- monoclinic ordered Sb₂Te₁.₅Se₁.₅ (space group P2₁/m, No. 11): full matrix elements in PBEsol, on HSE06's bands full-matrix-element hole mobility 69 cm2/V·s
- CdI2-type silicon disulfide: full matrix elements in PBEsol, on HSE06's bands full-matrix-element hole mobility 33 cm2/V·s